Simulation summary

We ran PET-OMat, harmonic, on a structure that the potential relaxed and DFT didn't on MgNi2Bi [Cmcm] and found that its upper-to-lower edge frequency ratio of the lowest phonon band gap (machine-learning potential, 1 if no gap) is 1, its zero-point energy from a machine-learned potential is 28.6 meV/atom and its S$_{vib}$ (298 K, MLIP) is 148.8 J/(mol K). When Sn$_{2}$CoN$_{2}$ [No. 139] is calculated with PBEsol+DMFT, the Sommerfeld coefficient is 31.455 mJ/(mol K²). We ran PBEsol+DMFT on HfCoZn [No. 63] and found that its Sommerfeld coefficient is 4.227 mJ/(mol K²). We ran r²SCAN on B4 magnesium selenide (MgSe) and found that its frequency of the lowest Γ-point optical mode (negative values denote imaginary frequencies) is 60.61 1/cm, its orientation-averaged linear thermal expansion coefficient α$_{L}$(300 K) is 5.400 ppm/°C, its CTE perpendicular to c at 300 K is 6.841 ppm/°C, its linear expansion coefficient α$_{∥c}$ at 300 K is 2.518 ppm/°C, its overall Grueneisen parameter (T = 300 K) is 0.561 and its heat capacity C$_{p}$ at 300 K is 45.96 J/(mol K). In experiments on MgSe (rock salt, Fm-3m), the heat capacity is 47.98 J/(mol K) (298 K). When full-Heusler Co$_{2}$ZrSn is calculated with r²SCAN, the heat capacity C$_{v}$ at 50 K is 21.6 J/(mol K), the heat capacity C$_{v}$ at 100 K is 61.2 J/(mol K), the heat capacity C$_{v}$ at 200 K is 87.2 J/(mol K), the heat capacity C$_{v}$ at 298 K is 94.0 J/(mol K), the heat capacity C$_{v}$ at 600 K is 98.4 J/(mol K) and the heat capacity C$_{v}$ at 1000 K is 99.2 J/(mol K). We ran r2SCAN+rVV10 on TaNSe [No. 166] and found that its vib. entropy (50 K) is 6.0 J/(mol K), its vib. entropy (100 K) is 21.9 J/(mol K), its vib. entropy (200 K) is 51.3 J/(mol K), its vib. entropy (298 K) is 74.1 J/(mol K), its vib. entropy (600 K) is 120.6 J/(mol K) and its vib. entropy (1000 K) is 157.5 J/(mol K). We ran r²SCAN on Pd9Au2Bi4 [P-3m1] and found that its energy above hull (E$_{hull}$) is 58 meV/atom, its cohesive energy (E$_{coh}$) is 3.70 eV/atom, its total DOS at the Fermi energy is 0.31 per eV per atom, its γ$_{band}$ is 10.9 mJ/(mol K²), its mass per unit volume is 13.19 g cm⁻³ and its formation energy with SOC is -0.116 eV/atom. When Y$_{3}$Co$_{2}$Si$_{7}$ [No. 38] is calculated with r²SCAN, the energy above hull (E$_{hull}$) is 44 meV/atom, the cohesive energy (E$_{coh}$) is 5.17 eV/atom, the total DOS at the Fermi energy is 0.46 per eV per atom, the γ$_{band}$ is 13.1 mJ/(mol K²) and the mass per unit volume is 4.86 g cm⁻³.